intermetallic ReMnRh₆ in #123 | r2SCAN+DMFT at 600 K with a fixed double counting | magnetic-ion contribution to the states at the poorer edge of the DMFT gap (0 if there is no gap or a wide band sets it) 0.00 % | site-averaged persistent magnetic moment μ_Mn in DMFT 3.68 μB
Ti₅Si₄ (titanium silicide) in #92 | r2SCAN+DMFT at 600 K with a fixed double counting | magnetic-ion contribution to the states at the poorer edge of the DMFT gap (0 if there is no gap or a wide band sets it) 0.00 %
Nb₂Se₃ (niobium selenide) in #182, j: 0.15, double counting: fixed, bands: r2scan, kelvin: 600 | r2SCAN+DMFT at 600 K with J = 0.15 eV and a fixed double counting | magnetic-ion contribution to the states at the poorer edge of the DMFT gap (0 if there is no gap or a wide band sets it) 0.00 %
B2 FeCo, double counting: fixed, bands: pbesol, kelvin: 600 | PBEsol+DMFT at 600 K with a fixed double counting | magnetic-ion contribution to the states at the poorer edge of the DMFT gap (0 if there is no gap or a wide band sets it) 0.00 % | site-averaged persistent magnetic moment μ_Fe in DMFT 2.40 μB